First-principles data

When rhombohedral Ca2Ni6GeC (R-3m, #166) is calculated with r²SCAN, the permittivity at 633 nm (ε1) is -5.1 and the permittivity at 633 nm (ε2) is 12.
We ran r²SCAN on monoclinic Ca3Pd2P4 (C2/m, #12) and found that its permittivity at 633 nm (ε1) is 7.1 and its permittivity at 633 nm (ε2) is 8.3.